Computed values

Calculations on amorphous Si81Al19 oxynitride with 50% N with r2SCAN+rVV10 (remark: a learned potential made the glass; this method failed its lab check; its conductivities tend to be low) yield an Allen-Feldman thermal conductivity at 600 K of 1.50 W/m-K. With r2SCAN+rVV10, we obtain for BaSr2SbN (P4/mmm) an interband imaginary permittivity ε″ at 0.5 eV of 0.49, an interband imaginary permittivity ε″ at 0.75 eV of 0.55, an interband imaginary permittivity ε″ at 1 eV of 0.63, an interband imaginary permittivity ε″ at 1.25 eV of 1.8, an interband imaginary permittivity ε″ at 1.5 eV of 2.8 and an interband imaginary permittivity ε″ at 2 eV of 5.1. With HSE06, we obtain for MoCrSb₄ (#8) (+2.4% (001) biaxial strain) a net spin moment of 0.0 Bohr magnetons per atom. Calculations on CaNi5Ga7 (Imm2) with r2SCAN yield a (ρλ)_max (worst transport axis) of 19.1 ×10⁻¹⁶ Ω m². Calculations on K0.5Na0.5TaO3/NaNbO3 on NaNbO3(001) with a dielectric-dependent hybrid+SOC (remark: this method failed a lab check: barrier for electrons) yield a conduction band step from K₀.₅Na₀.₅TaO₃ to NaNbO₃ of -0.488 eV. With r2SCAN, we obtain for Pt₂HfGa (#225) a Pt 5d orbital occupancy per atom of 8.9, a platinum 5d band centre (filled states only, Fermi level at zero) of -3.98 eV, a Hf 5d orbital occupancy per atom of 2.9, a hafnium 5d band centre (filled states only, Fermi level at zero) of -3.86 eV, a Ga 4s orbital occupancy per atom of 1.2 and a gallium 4s band centre (filled states only, Fermi level at zero) of -7.53 eV. With r2SCAN+rVV10, we obtain for RaPuBr₆ (#148) a cell volume per atom of 38 A^3/atom. Calculations on β-trisilicon tetranitride (#176) with r2SCAN yield a temperature coefficient of the conduction band edge at 300 K (fixed lattice) of -0.16 meV/K, a fixed-lattice zero-point renormalisation of the conduction band edge of -201 meV and a phonon-induced CBM shift at T = 300 K in a fixed cell of -222 meV. Calculations on Nb2Ru3In (P4/mmm) with r2SCAN yield a cell volume per atom of 16 A^3/atom. With PET-OMAD-S (machine-learned potential), we obtain for GaAlP2 (R3m) (+1.5% biaxial strain in the (0001) plane, other dimensions held) a minimum optical phonon frequency ω_min at the Γ point (imaginary modes negative) of 89.41 cm^-1. Calculations on Gd₂MoO₃(SeO₃)₃ (#2) (calculated at 300 K) with r2SCAN yield an intragrain lattice thermal conductivity along a for a grain size of 100 nm of 2.6 W/m-K, a b-axis lattice thermal conductivity of a single 100 nm grain of 2.5 W/m-K and a lattice thermal conductivity κL of an individual 100 nm crystallite along the c axis of 1.8 W/m-K. Calculations on SnGe₄Te₄Se (#160) with r2SCAN+rVV10 and r2SCAN (remark: signs depend on the cell's orientation) yield a piezoelectric stress coefficient e15 of 2.82 C m⁻², a piezoelectric stress coefficient e22 of 0.54 C m⁻², a piezoelectric stress coefficient e31 of -0.03 C m⁻² and a piezoelectric stress coefficient e33 of 2.09 C m⁻².